formula, symmetry, functional, electronic permittivity, ionic permittivity, refractive index, birefringence, reflectance below the gap, electronic polarisability [Å³ per formula unit]
strontium copper chromium sulfide (SrCuCrS3), "P21/m, no. 11", r2SCAN and HSE06, 6.92, 6.34, 2.63, 0.374, 0.202, 18.2